Calculated properties

HSE gives NbMnRuIr (F4̄3m) ((111) in-plane biaxial strain of -0.5%) a computed E_g of 0.0 eV.
HSE gives W₂Ta₃Ni (Cm) a computed E_g of 0.0 eV.
vdW-DF-cx predicts that PtRh (Pmmn) has a computed E_g of 0.0 eV.
r²SCAN predicts that Na₂Au₃Si₂ (C2/m) has a computed E_g of 0.0 eV.
HSE gives Rb₃Li₂PbCl₉ (P3̄m1) a computed E_g of 1.5 eV.
r2SCAN+rVV10 gives RbTlIn₂Br₄ (P2/m) a computed E_g of 2.1 eV.
r²SCAN gives Tl₂GeF₆ (P3̄m1) a computed E_g of 5.3 eV.
r²SCAN gives dolomite-type CaSn(BO₃)₂ a computed E_g of 4.7 eV.